DFT results

rhombohedral cobalt(II) carbonate (CoCO3) in R-3c, rhombohedral; harmonic phonons (r2SCAN+U, with PBE+U's Born charges); mean phonon wavenumber at the r²SCAN+U level 571 cm⁻¹; highest lattice vibrational frequency from r2SCAN with a Hubbard U correction 1557 cm⁻¹; zero-point energy (r2SCAN+U) 106.3 meV atom⁻¹; vibrational heat capacity C$_v$ at 298 K from r2SCAN+U harmonic phonons 76.5 J/(mol K); vs measured: heat capacity = 80.1 J/(mol K) (298 K)
MoWC2 in P-3m1; PET-OMAD-S (machine-learned potential); lowest ω$_{opt}$(Γ) (< 0 if imaginary) 165.5 cm⁻¹; average linear CTE at 300 K 5.172 ppm/°C; linear thermal expansion coefficient perpendicular to the c axis at 300 K 6.653 ppm/°C; CTE ∥ c at 300 K 2.209 ppm/°C; mean Gruneisen parameter ⟨γ⟩ (300 K) 1.876; heat capacity C$_p$ at 300 K 73.64 J/(mol K)
Na3Mg2Cd4P5 in R-3m; PBEsol, harmonic, at constant volume; PBEsol harmonic phonon heat capacity C$_V$ at 298 K 326 J/(mol K)
tetragonal HgNa$_2$O$_2$ in I4/mmm, tetragonal; DFT-PBEsol; S(298.15 K) 146.60 J/(mol K)
rhombohedral B$_4$CNb$_2$Sc in R-3m, rhombohedral; PBEsol, harmonic; PBEsol first phonon gap edge ratio (upper/lower, 1 if gapless) 1.14; ZPE (PBEsol) 88.7 meV atom⁻¹; harmonic lattice entropy at 298 K from PBEsol phonons 101.6 J/(mol K); PBEsol harmonic phonon heat capacity C$_V$ at 298 K 129.6 J/(mol K)
cubic copper (Cu) in Fm-3m, cubic; PET-OMAD-S (machine-learned potential); average linear CTE at 300 K 15.73 ppm/°C; mean Gruneisen parameter ⟨γ⟩ (300 K) 2.081; heat capacity C$_p$ at 300 K 24.19 J/(mol K); S(298.15 K) 31.74 J/(mol K); vs measured: linear thermal expansion coefficient = 16.5 10⁻⁶/K (fcc, 298 K), Grüneisen parameter = 2.02 (fcc, 298 K), heat capacity = 24.1 J/(mol K) (fcc, 293 K), standard entropy = 33.1 J/(mol K) (fcc, 298 K)
trigonal C$_7$Ge$_2$Nb$_6$Zr$_3$ in P-3m1, trigonal; PBEsol, quasi-harmonic to first order, at constant pressure, with the electrons' part, if any; molar heat capacity C$_p$ at 300 K using the PBEsol functional 358 J/(mol K)
trigonal ordered Ga$_{0.5}$Al$_{0.5}$P in P3m1, trigonal; PET-OMAD-S (machine-learned potential); lowest ω$_{opt}$(Γ) (< 0 if imaginary) 82.07 cm⁻¹; average linear CTE at 300 K 4.168 ppm/°C; linear thermal expansion coefficient perpendicular to the c axis at 300 K 5.322 ppm/°C; CTE ∥ c at 300 K 1.860 ppm/°C; mean Gruneisen parameter ⟨γ⟩ (300 K) 0.571; heat capacity C$_p$ at 300 K 42.80 J/(mol K)